{"formula": "triclinic Si₃GeAs₄SeO", "sg": "P1, #1", "xc": "DFT (PBEsol)", "volume of the unit cell (10 atoms) [Å³]": 229.7}
{"formula": "TiZn2Ga", "sg": "P4/mmm", "xc": "DFT (r2SCAN)", "volume of the unit cell (Z = 1) [Å³]": 58.60}
{"formula": "triclinic indium vanadium molybdenum oxide In₁₈VMo₂O₃₆", "sg": "P1, #1", "xc": "DFT (r2SCAN)", "unit cell volume [Å³]": 698.8, "number of atoms in the cell": 57, "volume per atom [Å³]": 12.26}
{"formula": "tetragonal ordered CdTe₀.₂₅S₀.₇₅", "sg": "I4̄2m, #121", "xc": "DFT (r2SCAN)", "unit-cell volume [Å³]": 441.3, "number of atoms in the cell": 16, "volume per atom [Å³]": 27.58}
{"formula": "rhombohedral calcium palladium arsenide Ca₂Pd₆As", "sg": "R3̄m, #166", "xc": "DFT (r2SCAN)", "cell volume (hexagonal axes) [Å³]": 485.7, "number of atoms in the cell": 27}
{"formula": "Sr2ZnWO6", "sg": "I4/m", "xc": "DFT (r2SCAN)", "volume of the unit cell (Z = 2) [Å³]": 251.4, "volume per atom [Å³]": 12.57}
{"formula": "orthorhombic barium lanthanum oxide BaLa₂O₄", "sg": "Cmcm, #63", "xc": "HSEsol", "cell volume V (Z = 4) [Å³]": 498.9}
{"formula": "orthorhombic HgCd₃STe₃", "sg": "Amm2, #38", "xc": "DFT (PBEsol)", "cell volume V (16 atoms) [Å³]": 508.4}
{"formula": "hexagonal gallium arsenide GaAs", "sg": "P6₃/mmc, #194", "xc": "GFN1-xTB (tight binding)", "unit-cell volume (4 atoms) [Å³]": 79.24}
{"formula": "rhombohedral copper scandium manganese selenide CuSc₄MnSe₈", "sg": "R3m, #160", "xc": "hybrid DFT (HSE06)", "unit cell volume (hexagonal axes, Z = 3) [Å³]": 1012}
{"formula": "cubic ordered Al₀.₂₅Ga₀.₇₅Sb", "sg": "P4̄3m, #215", "xc": "DFT (PBE)", "volume of the conventional unit cell [Å³]": 239.5, "number of atoms in the cell": 8}
{"formula": "tetragonal Sr₂CdO₂ClBr", "sg": "I4mm, #107", "xc": "MS1", "unit cell volume [Å³]": 300.4, "number of formula units Z": 2}